KNaCu2TeSe (P3m1), 1:1 superlattice
functional: HSE06
volume: 25 Å³/atom

Sc7In3N2 (Cmmm)
functional: r2SCAN
resistivity times mean free path along worst axis: 39.7 ×10⁻¹⁶ Ω m²

CsTl2In3F12 (R-3m)
functional: r2SCAN
electron density of states mass: 0.70 m_e
effective density of conduction states at 300 K: 1.5e+19 per cm³
distance to the next conduction band: 1.53 eV
hole mass: 25 m_e
hole density of states mass: 30 m_e
effective density of valence states at 300 K: 4.1e+21 per cm³

ZnMoN2 (P63mc), (20-21) surface
functional: r2SCAN
remark: may be polar
surface energy: 2.1 J/m2

Y4Co (Fdd2)
functional: r2SCAN
mean Bader basin volume (Y): 27.9 Å³
mean Bader basin volume (Co): 35.8 Å³

NpTa4O12 (I4/mmm)
functional: r2SCAN
formation energy: -3.1 eV/atom

Pd9Sn2Te (P4/mmm)
functional: r2SCAN
states at the Fermi level: 0.39 per eV per atom

Li2B10H10 (P6422), (10-11) surface, terminated by H (out of BH4) over a half-occupied layer of H, B, LiH, BH3 (out of BH4) and B, from the bulk band edges
functional: HSE06
surface ionization energy: 7.3 eV

ZnGaAlTe4 (I-4)
functional: r2SCAN+rVV10 and r2SCAN
strongest infrared line: 317 cm-1
strongest infrared line's intensity: 430 km/mol
total infrared intensity: 1421 km/mol
highest polar longitudinal frequency: 327 cm-1

RbPdInCl6 (P312)
functional: r2SCAN+rVV10
electron density of states mass: 15 m_e
effective density of conduction states at 300 K: 1.4e+21 per cm³
distance to the next conduction band of its spin: 0.00 eV
hole mass: 31 m_e
hole density of states mass: 18 m_e
effective density of valence states at 300 K: 2e+21 per cm³

BaBiS2F (P4/nmm)
functional: r2SCAN+rVV10
calculated least direct gap: 1.07 eV
calculated band gap with spin-orbit coupling: 0.58 eV

SrPtNi (Imma)
functional: HSE06
calculated band gap: 0.0 eV